[r2SCAN+rVV10] triclinic palladium titanium sulfide (PdTi₂S₆) [P1̄], temperature: 300 K: median mean free path (MFP) of heat-conducting phonons = 30 nm, median phonon group velocity (heat-carrying modes) = 2.8 km s⁻¹, median relaxation time of heat-carrying phonons = 9.9 ps
[DFT (r2SCAN)] BiMg2InO6 [R3]: bulk modulus = 147 GPa